Computed values

PBEsol+DMFT at 600 K with a fixed double counting, paramagnetic gives MnFe3Si4 (space group R3) an energy gap from paramagnetic DMFT of 0.0 eV, a m*/m_band (DMFT) of 1.67, a DMFT-calculated electronic heat capacity coefficient per f.u. of 32.2 mJ/(mol K²), a max. local √⟨m_z²⟩ (DMFT) of 1.99 μB and a largest long-lived local moment of the paramagnet along a single axis from dynamical mean-field theory of 0.79 μB.
r2SCAN gives SnSi3 (space group Cmmm, no. 65) a crystal density of 3.71 g/cc, a formation energy with respect to competing phases of 68 meV/atom, a cohesive energy of the solid of 4.25 eV atom⁻¹ and a density of states at the Fermi energy of 0.10 per eV per atom.
PBEsol predicts that CaSnO2 (space group Pmmn, no. 59) has a directionally averaged hole effective mass (harmonic mean) of 0.734 m0.
WC gives CuCNSe (space group P63mc) (remark: doubtful: it includes the strain energy of another functional's geometry) a formation energy from the elements of 0.32 eV atom⁻¹.
r2SCAN predicts that PbZnSiO4 (space group Pna21, no. 33) has an E_hull of 0.0 meV/atom, a cohesive energy of the solid of 5.08 eV atom⁻¹, a crystal density of 6.12 g/cc and a formation energy with SOC of -2.129 eV atom⁻¹. As measured, it has a density of 5.9 g/cm³ (larsenite, printed as specific gravity).
r2SCAN+U predicts that Cu3Ni(OH)6Cl2 (space group R-3m) (at 300 K) has a lattice thermal conductivity κL in the a direction of 6.8 W/m-K, a κL,b of 6.8 W/m-K and a κL,c of 9.3 W/m-K.
r2SCAN predicts that MoFeGe (space group F-43m, no. 216) (for T = 600 K) has a median phonon MFP for thermal transport of 24 nm, a median speed of heat-carrying phonons of 3.4 km s⁻¹ and a median heat-carrier lifetime of 5.8 ps.
HSE06 gives Ga2AlBSb4 (space group P-42m, no. 111) a formation energy from the elements of -0.01 eV atom⁻¹.
r2SCAN predicts that Y3Rh4In (space group P4/mmm, no. 123) has an interband ε2 at 3 eV of 10 and an interband ε2 at 5 eV of 9.5.
r2SCAN+rVV10 predicts that KNa2Sn2Cl7 (space group Imm2, no. 44) has an occupied Cl 3p band center relative to the valence band maximum of -3.41 eV.
r2SCAN shifted to the HSE06 gap gives Na3Mg2RuO6 (space group C2/m, no. 12) a long-wavelength refractive index of 2.03, an ion-clamped dielectric constant of 4.12, a refractive index at 589 nm of 2.14, a long-wavelength birefringence of 0.138, a refractive-index anisotropy at 589 nm of 0.186 and a νd of 10.
HSE06 predicts that the Te_i defect in CdBeTe2 (space group I-42d, no. 122) has a (+2/+1) charge transition level above the VBM of 0.11 eV, a (+2/+1) charge transition level below the CBM of 2.62 eV, a (+1/0) charge transition level above the VBM of 0.33 eV, a (+1/0) charge transition level below the CBM of 2.41 eV, a (0/-1) charge transition level above the VBM of 2.46 eV and a (0/-1) charge transition level below the CBM of 0.28 eV.
r2SCAN gives CaRu2Ga3 (space group P6/mmm, no. 191) an average volume per atom of 17.4 Å3/atom.
r2SCAN+rVV10 predicts that Pbca PdSe2(001) on a F-43m CdSe(110) substrate has a W_sep of 0.265 J/m^2, a shortest nearest-neighbor distance across the interface of 3.08 Å and a potential step due to the interface dipole of -0.150 eV.
r2SCAN+SOC gives holes in Ge2OF2 (space group C2/m, no. 12) a Seebeck coefficient at 600 K and a carrier concentration of 1e+18 cm⁻³ of 722 μV/K, a Seebeck coefficient at 600 K and a carrier concentration of 1e+19 cm⁻³ of 524 μV/K, a Seebeck coefficient at 600 K and a carrier concentration of 1e+20 cm⁻³ of 327 μV/K and a Seebeck coefficient at 600 K and a carrier concentration of 1e+21 cm⁻³ of 143 μV/K.
r2SCAN predicts that ZrCu7In5 (space group Imm2, no. 44) has a bulk resistivity times mean free path along the axis where the product is largest of 20.4 ×10⁻¹⁶ Ω m².
r2SCAN with HSE06 band edges predicts that the Va_Mg defect in Li2MgBr4 (space group Cmmm, no. 65) has an emission bandwidth at room temperature for electron capture by a center of charge -1 of 0.71 eV.
r2SCAN gives GeSi2C2Sn (space group P3m1, no. 156) an a-axis length of 3.503 Å, a c-axis length of 8.790 Å, a crystal density of 4.827 g/cc, a mean nearest-neighbor separation of 2.060 Å, a smallest first-neighbour distance of tin of 2.163 Å and a largest Sn–ligand distance in the first coordination shell of 2.219 Å.
r2SCAN predicts that Ba2ScVO6 (space group Fm-3m, no. 225) has a B/G of 1.59, a speed of longitudinal sound waves of 7.13 km s⁻¹, a sound velocity vT (shear mode) of 4.17 km s⁻¹, a mean sound velocity vm of 4.62 km s⁻¹, a ΘD of 585 K and a lower limit of lattice thermal conductivity of 1.6 W/m-K.
r2SCAN gives strontium gallate (space group P21/c, no. 14) an elastic shear modulus of 37.8 GPa, a Young's modulus of 98.4 GPa, a Poisson's ratio (μ) of 0.30, a crystal density of 4.81 g/cc, a bulk modulus of 81.8 GPa and an A^U of 0.23.
r2SCAN predicts that V3Co20B6 (space group Fm-3m, no. 225) has a bulk modulus B of 240 GPa.
r2SCAN gives PtAu3 (space group P-6m2, no. 187) a formation energy from the elements of 0.03 eV atom⁻¹.
r2SCAN+rVV10 shifted to the HSE06 gap gives AgBiSnSe3 (space group P21/m) a theoretical absorption onset energy minus bandgap of 0.15 eV, a threshold energy for direct absorption of 10 per micrometer of 1.79 eV, a direct contribution to the absorption coefficient at 589 nm of 45 per μm and an ideal solar cell efficiency for a 0.5 μm thick absorber with direct absorption only of 28.2 %.
HISS gives NiAlIn (space group F-43m) a maximum phonon frequency at Γ (simulation cell) of 255.6 cm⁻¹ and a NiIn2–NiAl2 mixing energy (Fm-3m endmembers as reference) of 65.57 meV/atom.